Calculated properties

PET-OMAD-S (machine-learned potential) predicts that Sr2SbI (R-3m, no. 166) has an entropy at 298.15 K of 198.76 J/(mol K).
r²SCAN gives C14 Laves phase Re2Tm (remark: 4f levels left out) an energy above the ground-state hull of 0.0 meV/atom, a density of states at the Fermi level of 0.69 per eV per atom, a bare electronic specific heat coefficient γ of 4.89 mJ/(mol K²), a mass density of 16.56 g/cc and a formation enthalpy with spin-orbit coupling of -0.352 eV per atom.